At the HSE06 level, W2Pt3 in I4/mmm (on the lattice of Cr2Pt3) (remark: doubtful: it relaxed to a cell whose proportions differ from the given one's by over 8%) shows a density of states within about 0.2 eV of the Fermi level of 0.560 states/eV per atom.